Computed values

Sr4GeS5 (I4), at 2 GPa / HSE12s / theoretical E_gap: 2.94 eV